Formula; Symmetry; Case; Theory; Density of states within about 0.4 eV of the Fermi level [states/eV per atom]
Sn3Ta2Te10; P-3m1; -; DFT (LDA); 0.602
Ti3C2Si MAX phase; -; La(Ti) defect (6-fold site), x_La = 16.7%; r2SCAN+rVV10; 0.255
MoAl5; P6322; -; DFT (r2SCAN); 0.184
delta-Ni2Al3; -; Li(Al) defect (6-fold site), site fraction 1/18; AM05; 0.328